Task: estimate the r2SCAN+rVV10 result for monoclinic LaAuBi (C2/m).
Answer: E_f -0.87 eV/atom

Task: estimate the PBEsol+D3(BJ) result for Li5PTe (P4/mmm) (remark: doubtful: it includes the strain energy of another functional's geometry).
Answer: E_f -0.80 eV/atom

Q: What does r2SCAN+rVV10 give for triclinic C15H11N3O6 (P-1)?
A: The E_f is -0.28 eV/atom.

Task: estimate the r2SCAN+rVV10 result for Rb3Sc2Cl9 (R-3c).
Answer: E_f -2.50 eV/atom

Q: What does MACE-MPA-0 (machine-learned potential) give for Ag5Zn (Pmmm)?
A: The E_f is -0.02 eV/atom.

Task: estimate the DFT-r2SCAN result for orthorhombic CaBiO2I (Cmcm).
Answer: E_f -2.00 eV/atom

Task: estimate the optB88-vdW result for monoclinic ordered MoSe1.5Te0.5 (Cm) (remark: doubtful: it includes the strain energy of another functional's geometry).
Answer: E_f -0.48 eV/atom

Task: estimate the DFT-PBEsol result for rhombohedral TbTlSe2 (R-3m).
Answer: E_f -1.34 eV/atom